First-principles data

Q: What does r2SCAN+rVV10 give for I4 Li3 Na1 (Pmn2_1)?
A: The atomic volume is 35 A^3/atom.